r2SCAN+rVV10 run on Sc2I2Br (C2/m) finished: hole effective mass at 28° from the c* axis = 1.9 m0, hole effective mass along b = 5.1 m0, m_h* at 3° from [10−1] = 9.1 m0
r2SCAN+rVV10 run on C11H11NO4 (P-1) finished: hole effective mass along a = 2.8 m0, hole effective mass at 3° from the c* axis = 46 m0
r2SCAN run on CuRhS2 (R-3m) finished: effective mass of holes in the a–b plane = 1.7 m0, hole effective mass along c = 0.59 m0
r2SCAN+rVV10 run on Ba8As5Cl (I-4) finished: effective mass of holes in the a–b plane = 1.2 m0, hole effective mass along c = 0.87 m0